SrMgSe2 (space group R-3m) by r2SCAN+rVV10 -> bulk modulus B 56 GPa
chromium tin oxide CrSnO$_4$ (space group P2$_1$/c) by r2SCAN+U -> bulk modulus B 222 GPa
wurtzite AlN by r2SCAN -> Al 3p orbital occupancy per atom 0.8, centre of gravity of the occupied Al 3p states with respect to the top of the valence band -3.00 eV, N 2p orbital occupancy per atom 4.6, centre of gravity of the occupied N 2p states with respect to the top of the valence band -2.31 eV
hexagonal Pd$_2$Ge (space group P-62m), +2% biaxial strain in the (0001) plane by r2SCAN -> minimum optical phonon frequency ω$_{min}$ at the Γ point (imaginary modes negative) 54.06 cm-1
Bi$_3$YO$_4$Se$_2$ (space group Amm2) by HSE06 -> mean interatomic distance between yttrium and its 4 nearest neighbouring atoms 2.274 angstrom
Sr-Ca-Pd-Sn compound Sr$_2$CaPd$_4$Sn$_3$ (space group P-4m2) by r2SCAN -> average net Bader charge per Sr atom 1.42 e, average net Bader charge per Ca atom 1.31 e, average net Bader charge per Pd atom -0.99 e, average net Bader charge per Sn atom -0.06 e
FeSr$_2$SbO$_6$ (space group C2/m) by r2SCAN+U -> convex hull distance ΔE$_{hull}$ 0.0 meV atom⁻¹, crystal density 5.97 g/cc, formation energy E$_f$ calculated with spin–orbit coupling (SOC) -2.459 eV per atom
copper manganese gold oxide CuMnAu$_2$O$_6$ (space group C2/c) by r2SCAN+U -> electron DOS mass m$_{de}$ 2.9 m0, 300 K effective density of conduction-band states N$_C$ 1.2e+20 per cm³, energy offset of the next same-spin conduction band 0.06 eV, valence-band hole effective mass 5.2 m0, hole DOS mass m$_{dh}$ 5.5 m0, effective valence band density of states (300 K) 3.2e+20 per cm³
Na$_2$K$_2$TeS (space group P4mm) by r2SCAN+rVV10 shifted to the HSE06 gap -> n$_{⊥c}$ (λ = 589 nm) 2.05, refractive index n$_c$ at 589 nm 2.09
IBr (space group Cmcm) by HSE06+D3 -> formation energy -0.06 eV per atom; vs lab value: IBr (Cmc21): formation enthalpy = -10.5 kJ/mol (298 K)
Y-Mg-Ni compound YMg$_4$Ni$_2$ (space group P4$_2$/mnm) by r2SCAN -> imaginary part of the interband dielectric function at 3 eV 8.5, imaginary part of the interband dielectric function at 5 eV 3.8
rubidium chromium vanadium iodide RbCrVI$_6$ (space group P312) by HSE06 -> maximum magnitude of the atomic-sphere moment μ(Cr) 3.22 Bohr magnetons, maximum magnitude of the atomic-sphere moment μ(V) 2.67 Bohr magnetons
Ca-Cu-Zn compound CaCu$_4$Zn (space group F-43m) by r2SCAN -> V/N 14.6 Å3/atom
CdNiF4 (space group Cmmm) by vdW-DF2 (remark: doubtful: it includes the strain energy of another functional's geometry) -> formation energy -2.18 eV per atom
Ca$_4$CmO(BO$_3$)$_3$ (space group Cm) by r2SCAN -> average net Bader charge per Ca atom 1.62 e, average Bader charge of Cm 2.14 e, average net Bader charge per B atom 2.40 e, average net Bader charge per O atom -1.58 e
niobium titanium chromium nitride Nb$_2$TiCrN$_4$ (space group Imma) by r2SCAN -> electronic density of states near the Fermi level (within about 0.4 eV) 0.461 states/eV per atom, DOS spin polarization near E$_F$ 15.52 %, largest single-site spin moment (m$_{max}$) 2.627 Bohr magnetons
Ag$_3$Ba$_2$Se$_2$P$_2$ (space group I4/mmm) by vdW-DF-cx -> electronic density of states near the Fermi level (within about 0.2 eV) 0.273 states/eV per atom
BaYScTe4 (space group Pnma) by r2SCAN -> V/N 34.2 Å3/atom
yttrium manganese indium oxide YMnInO$_5$ (space group Cm) by r2SCAN+U -> formation energy -2.49 eV per atom
potassium neptunium hafnium oxide K$_2$NpHfO$_6$ (space group Fm-3m) by r2SCAN -> electron effective mass m* 4.10 m0
strontium germanide SrGe$_3$ (space group I4/mmm) by r2SCAN -> shear modulus 34.4 GPa, E-modulus 84.0 GPa, Poisson's ratio 0.22, crystal density 5.57 g/cc, bulk modulus B 50.2 GPa, universal anisotropy 0.13
ZrTaAs (space group Pnma) by r2SCAN -> mean imaginary dielectric constant ε₂ due to interband transitions at wavelengths of 800 to 2500 nm 37
PaHSI (space group R3m) by r2SCAN+rVV10 -> magnetisation μ$_{0M}$ 0.12 T, DOS spin polarization at E$_F$ 100 %
Sn3Se2S2 (space group C2/m) by r2SCAN+SOC (remark: The undoped crystal's own electrons and holes change the coefficient by 10 μV/K or more up to 10¹⁸ per cm³ at 600 K and up to 10¹⁹ at 900 K, and the second set's often at heavier doping and lower temperature too. Those values, of which some even have their sign reversed, hang on the gap, and on giving electrons and holes the same relaxation time. r2SCAN usually makes a gap too narrow. HSE06 gives these bands a gap of 0.94 eV) -> thermoelectric power of the undoped crystal along its lowest-resistivity direction at 300 K -850 uV/K, thermoelectric power of the undoped crystal along its lowest-resistivity direction at 600 K -437 uV/K, thermoelectric power of the undoped crystal along its lowest-resistivity direction at 900 K -293 uV/K, intrinsic Seebeck coefficient along the second most conductive axis at 300 K -565 uV/K, intrinsic Seebeck coefficient along the second most conductive axis at 600 K -334 uV/K, intrinsic Seebeck coefficient along the second most conductive axis at 900 K -279 uV/K